Calculated properties

[r2SCAN+rVV10] CsZnSb (P63/mmc): total magnetization = 0.00 μB per formula unit
[PBE] Zr₄Fe₄Si₅P₂ (I4/mmm): total magnetization = 0.00 μB per formula unit
[r2SCAN+U+rVV10] LiMnIn₂Br₅ (Cmc2₁): total magnetization = 0.00 μB per formula unit
[HSE06] Co₈Fe₃Ru₃Ni₂ (Fmm2) (remark: another spin order may be lower): total magnetization = 30.50 μB per formula unit
[B3LYP] cubic perovskite TlMnCl3 (Pm-3m) (remark: in its own antiferromagnetic order): total magnetization = 0.00 μB per formula unit
[r2SCAN+rVV10] BaPdAs (P63/mmc): total magnetization = 0.00 μB per formula unit
[r2SCAN] A-site-ordered perovskite YMn₃Al₄O₁₂: total magnetization = 0.00 μB per formula unit
[r2SCAN] Ga₅As₃Se₃ (Pmm2): total magnetization = 0.00 μB per formula unit